DFT results

| Compound | Symmetry | System | Method | Surface electron affinity (EA) [eV] |
|---|---|---|---|---|
| CaTi4(PO4)6 (calcium titanium phosphate) | R-3, #148 | (10-14) surface, terminated by O over Ti2O3, O and PO, from the bulk band edges | r2SCAN meta-GGA | 4.5 |
| SrAu2O4 | I41/a | (121) surface, ending in Au over O, from the bulk band edges | r2SCAN meta-GGA | 4.2 |
| Rb2WO4 (rubidium tungstate) | C2/m, #12 | (20-1) surface, terminated by Rb over O, from the bulk band edges | r2SCAN meta-GGA | -0.2 |
| Ba2Cu2HfSe5 | C2/m | (010) surface, ending in Ba2Cu2HfSe5 over Ba2Cu2HfSe5, from the bulk band edges | HSE06 hybrid DFT | 3.5 |
| MgGa2SiAs4(001) surface | I-42m, #121 | terminated by a half-occupied layer of Ga over 2 As, from the bulk band edges | HSE06 hybrid DFT | 3.7 |
| ZnAlNO(100) surface | Pca21, #29 | 5.5 Å film | r2SCAN meta-GGA | 3.1 |
| Ba3Mn2PtO9 | R-3m | (10-11) surface, ending in Ba over O, from the bulk band edges | r2SCAN+U | 3.0 |
| Rb4CdBr6(01-12) surface | R-3c, #167 | terminated by a half-occupied layer of Rb over Br, from the bulk band edges | HSE06 hybrid DFT | 1.0 |
| beta-SrCN2 | R-3m | (11-20) surface, 7.9 Å film | DFT (PBEsol) | 1.5 |
| C16H12NiO12(1-11) surface | P-1, #2 | terminated by H2O (out of H2O2) over a half-occupied layer of H, O (out of H2O2) and H2O, from the bulk band edges | r2SCAN+rVV10 | 3.9 |
| ordered Cd0.5Zn0.5Te(01-18) surface | R3m, #160 | terminated by CdZnTe over Te, from the bulk band edges | r2SCAN+rVV10 | 4.0 |
| ordered AgIn0.5Ga0.5Te2(100) surface | I-42m, #121 | 6.3 Å film | WC | 3.7 |
| K2VO2F3(101) surface | Pnma, #62 | terminated by 2 O over K, from the bulk band edges | r2SCAN meta-GGA | 3.1 |
| InGeTe3 | R-3 | (0001) surface, ending in 3 Te over Ge, from the bulk band edges | r2SCAN+rVV10 | 4.6 |
| PdSi3P4 | I-42m | (101) surface, ending in half a plane of Pd over P, from the bulk band edges | HSE06 hybrid DFT | 5.1 |
| ScCrF6 | Fm-3m | (111) surface, ending in half a plane of Cr over 3 F, from the bulk band edges | r2SCAN+U | 5.1 |